Within AM05, Ca4Pd4AlCd [Pmmm] (remark: doubtful) is found to have a density of states within about 0.2 eV of the Fermi energy of 0.391 states/eV per atom.

Within r2SCAN, silver gold germanide (AgAu3Ge) [C2/c] (in the AgAu3Sn lattice) is found to have a density of states within about 0.2 eV of the Fermi energy of 0.273 states/eV per atom.

SrCdZn2In intermetallic [Imm2] was studied in OFR2, where its density of states within about 0.2 eV of the Fermi energy equals 0.464 states/eV per atom.

gold nickel antimonide (Au5NiSb) [P4/mmm] was studied in LDA, where its density of states within about 0.2 eV of the Fermi energy equals 0.514 states/eV per atom.